First-principles data

Q: What does r2SCAN+rVV10 give for InTaSe4 [C2/m]?
A: The zz component of the In electric-field-gradient tensor in its principal axis system is 13.6 ×10²¹ V/m², the EFG asymmetry parameter η at the In site is 0.16, the absolute value of eQV_zz/h at the indium nucleus is 254 MHz, the highest nuclear quadrupole resonance frequency of indium is 42.2 MHz, the zz component of the Ta electric-field-gradient tensor in its principal axis system is 8.29 ×10²¹ V/m² and the EFG asymmetry parameter η at the Ta site is 0.87.